Simulation summary

B2O3 (R-3c), sheet, 4 layers by rev-vdW-DF2 → cleavage energy Ecl 0.3 J/m^2
hexagonal Co3Sn2Si (P6/mmm, No. 191) by r²SCAN → magnetic moment 0.0 Bohr magnetons per atom